At the SCAN+rVV10 level, NaVN<sub>2</sub> (Fd-3m) shows a V/N of 17.0 A^3/atom.

At the r2SCAN+U level, CuNiF<sub>5</sub> (Immm) shows a CBM effective mass of 7.90 m0.

According to DFT-r2SCAN, Cu<sub>3</sub>In<sub>2</sub>GaO<sub>6</sub> (C2/m) has a CBM effective mass of 0.49 m0.

At the DFT-r2SCAN level, Y2Pd3AuSn4 (P-4m2) shows a resistivity × MFP, worst axis of 16.8 ×10⁻¹⁶ Ω m².